Calculated properties

Task: estimate the HSE06 result for CdZn₂Te₃ (space group Cmc2₁, #36).
Answer: computed band gap 1.9 eV

Task: estimate the HSEsol result for Li₂CaSnGeTe₄ (space group Cm, #8).
Answer: computed band gap 1.2 eV